Simulation summary

C15H12ClF2N3O3 (P-1) by r2SCAN+rVV10 -> m*h (∥ [110]) 6.5 m₀
LuSeF (P6_3/mmc) by DFT (PBEsol) -> heat of formation -2.72 eV/atom